| compound | space group | functional | result |
|---|---|---|---|
| Sc<sub>2</sub>MoZn | P4/mmm | r2SCAN+rVV10 | computed band gap 0.00 eV |
| single-layer α-In<sub>2</sub>Se<sub>3</sub> (octahedral indium down)/titanium ditelluride interface | - | r2SCAN+rVV10 | work of adhesion W<sub>adh</sub> for rigid separation 0.254 J m-2; interfacial spacing 3.51 Å; contact work function 5.00 eV; change in vacuum level upon adsorption of the 2D material -1.03 eV |
| ZrNb<sub>3</sub>N<sub>4</sub> | Pm-3m | DFT-PBEsol | mean atomic volume 10.8 Å³ per atom |
| Tb<sub>5</sub>NiPb<sub>3</sub> | P6<sub>3</sub>/mcm | DFT-r2SCAN | ħω_p (intraband, unscreened) 2.13 eV; lowest of the three principal unscreened plasma energies 1.64 eV; ħω of the lowest plasmon 13.42 eV; absorptance averaged over the solar spectrum in the opaque limit 49 %; luminous transmittance of a 10 nm thick film 29 %; spectral width of the indefinite-permittivity range 0.00 eV |